{"compound": "TiFe4Pd", "space_group": "F-43m", "method": "r²SCAN with spin–orbit coupling", "orbital moments (spins along a, Ti) [μB]": -0.026, "orbital moments (spins along a, Fe) [μB]": 0.042, "orbital moments (spins along a, Pd) [μB]": 0.050}
{"compound": "Li4HfPtO6", "space_group": "C2", "method": "GGA-PBEsol", "volume [Å³/atom]": 9}